With DFT-r2SCAN, we obtain for Co₂Sc₃Sn₃ (space group Cmcm) a nearest neighbours (Co–Sn) of 2.52 Å and a nearest neighbours (Sc–Co) of 2.71 Å.
With r2SCAN+rVV10, we obtain for BaSe₄Y₂ (space group Pnma) a nearest neighbours (Y–Se) of 2.82 Å and a nearest neighbours (Ba–Se) of 3.30 Å.